DFT results

formula	symmetry	system	theory	remark	result
Br2 Ge1 Pr2	P-3m1	-	r2SCAN+rVV10	-	formation energy -1.7 eV per atom
B7 Li3 O12	P-1	hole transport	r2SCAN + SOC	The holes are so heavy that they may hop rather than move in bands, which the calculation assumes	Seebeck coefficient at 600 K (doping 1e+18 per cm³) 751 μV/K; Seebeck coefficient at 600 K (doping 1e+19 per cm³) 552 μV/K; Seebeck coefficient at 600 K (doping 1e+20 per cm³) 353 μV/K; Seebeck coefficient at 600 K (doping 1e+21 per cm³) 150 μV/K
Be2 P3 Sb1 Sn2	C2	-	r2SCANh	-	calculated least direct gap 1.25 eV; density 4.52 g/cm³; energy above competing phases 51 meV/atom
Mg7 Ru1 Y3	P6<sub>3</sub>/mmc	single copper impurity atom	r2SCAN meta-GGA	it replaces Ru; with a chemical potential of -0.75 eV for the replaced atom	heat of solution from its element -0.01 eV
(01-12) Cd1 Cl6 K4 surface	R-3c	terminated by a half layer of K, with Cl beneath	r2SCAN+rVV10	-	empty surface states below conduction bottom 0.18 eV; tensile surface stress averaged over directions 0.2 N/m
O4 Rh1 Ta1	I4<sub>1</sub>md	-	r2SCAN meta-GGA	-	mean phonon frequency (Rh) 251 cm-1; mean phonon frequency (Ta) 164 cm-1; mean phonon frequency (O) 484 cm-1
Au1 Ge4 Ir3 Sr2	P-4m2	193Ir Mössbauer spectrum	r2SCAN meta-GGA	-	mean isomer shift against Ir metal 0.38 mm/s
(116) Mn2 Si2 Y1 surface	I4/mmm	-	r2SCAN meta-GGA	-	surface energy 1.7 J/m²
amorphous Mo62B28Si10	-	-	r2SCAN meta-GGA	a learned potential made the glass; not converged	thermopower at 300 K -2.7 μV/K
bct In	-	-	r2SCAN meta-GGA	-	interband ε2 (0.5 eV) 54; interband ε2 (0.75 eV) 35; interband ε2 (1 eV) 25; interband ε2 (1.25 eV) 26; interband ε2 (1.5 eV) 41; interband ε2 (2 eV) 13
strontium oxide (100) grown on calcium oxide (100), fit 2	-	-	r2SCAN+rVV10	-	work of separation 0.377 J/m²; shortest distance across 2.73 Å; interface dipole -0.193 eV
(001) La1 Ni1 O3 surface	Pnma	terminated by 2 O, with O beneath	r2SCAN meta-GGA	-	outer atoms move out from slab middle (O) -0.30 Å